DFT results

| Formula | Symmetry | Theory | Result |
|---|---|---|---|
| Ga5As2Sb3 | R3m | GGA-PBEsol | volume of the conventional unit cell (hexagonal axes) 786.3 Å³; number of atoms in the cell 30 |
| rhombohedral calcium indium chloride CaInCl3 | R3m | PET-OMAD-S (machine-learned potential) | volume of the conventional unit cell (hexagonal axes, 15 atoms) 460.7 Å³ |
| Cs2LiSbCl6 | Fm-3m | PET-OMAD-S (machine-learned potential) | volume of the conventional unit cell 1125 Å³; number of atoms in the cell 40; volume per atom 28.11 Å³ |
| Cr2AlB2 MAB phase | - | r²SCAN | volume of the conventional unit cell 93.00 Å³; number of formula units Z 2; volume per atom 9.300 Å³ |
| trigonal Al4 As1 N2 Sb1 | P3m1 | GGA-PBEsol | volume of the conventional unit cell 126.8 Å³; number of atoms in the cell 8; volume per atom 15.85 Å³ |
| cubic cadmium oxide CdO | Pm-3m | PET-OMat-S (machine-learned potential) | volume of the conventional unit cell 25.44 Å³; number of atoms in the cell 2; volume per atom 12.72 Å³ |
| ScYGa2N4 | Pm | PET-OMat-S (machine-learned potential) | volume of the conventional unit cell (8 atoms) 111.6 Å³ |
| orthorhombic tantalum niobium boride Ta2NbB4 | Immm | SevenNet-l3i5 (machine-learned potential) | volume of the conventional unit cell 146.7 Å³; number of atoms in the cell 14 |
| PbTe3 | P4/mmm | r²SCAN | volume of the conventional unit cell 135.0 Å³; number of formula units Z 1 |
| orthorhombic intermetallic Fe2CoNi5 | Pmmm | EAM (force field) | volume of the conventional unit cell 88.98 Å³; number of formula units Z 1 |
| tetragonal intermetallic V8Ir | I4/mmm | r²SCAN | volume of the conventional unit cell (Z = 2) 238.2 Å³ |
| orthorhombic intermetallic TaCoNi2 | Fmmm | EAM (force field) | volume of the conventional unit cell 192.4 Å³; number of atoms in the cell 16 |
| tetragonal calcium indium oxide CaIn2O4 | I4/mmm | r2SCAN+D3(BJ) | volume of the conventional unit cell 181.4 Å³; number of atoms in the cell 14 |
| CsPS3 | R3 | r2SCAN+rVV10 | volume of the conventional unit cell (hexagonal axes, 45 atoms) 1439 Å³; volume per atom 31.97 Å³ |
| half-Heusler TiIrSb | F-43m | WC | volume of the conventional unit cell 229.0 Å³; number of formula units Z 4 |
| orthorhombic intermetallic Nb5Pb | Cmmm | r2SCAN+SOC | volume of the conventional unit cell (Z = 2) 225.9 Å³ |
| trigonal titanium vanadium molybdenum nitride TiV2MoN4 | P3m1 | HSE | volume of the conventional unit cell 71.86 Å³; number of atoms in the cell 8; volume per atom 8.982 Å³ |
| orthorhombic intermetallic Fe3Co | Cmmm | EAM (force field) | volume of the conventional unit cell 92.38 Å³; number of formula units Z 2; volume per atom 11.55 Å³ |
| triclinic intermetallic Li2Y2Co15 | P1 | r²SCAN | volume of the conventional unit cell 242.4 Å³; number of formula units Z 1 |
| rhombohedral Al1 As1 B1 N1 | R3m | GGA-PBEsol | volume of the conventional unit cell (hexagonal axes, Z = 6) 297.7 Å³ |
| face-centered cubic Ag | - | r²SCAN | volume of the conventional unit cell 69.43 Å³; number of atoms in the cell 4; volume per atom 17.36 Å³ |
| tetragonal barium strontium titanium oxide BaSr2Ti3O9 | P4/mmm | HSE | volume of the conventional unit cell (Z = 1) 181.1 Å³ |
| monoclinic magnesium zinc selenide MgZn2Se3 | Cm | HSE | volume of the conventional unit cell 581.4 Å³; number of atoms in the cell 24 |
| 3C-SiC | F-43m | GGA-PBEsol | volume of the conventional unit cell 82.83 Å³; number of atoms in the cell 8 |